Calculated properties

## CdBe4Te5 in I-4m2, Li on Be's site
derived from HSE06 and from a hydrogen-like model (on r²SCAN+rVV10's band mass) results
impurity acceptor level depth, measured from the closest band edge: 0.09 eV